DFT results

crystal, symmetry, theory, stiffness coefficient c11 [GPa], stiffness coefficient c12 [GPa], stiffness coefficient c13 [GPa], stiffness coefficient c22 [GPa], stiffness coefficient c23 [GPa], stiffness coefficient c33 [GPa]
ZrB, Pnma, r²SCAN, 351, 72.4, 106, 423, 87.6, 292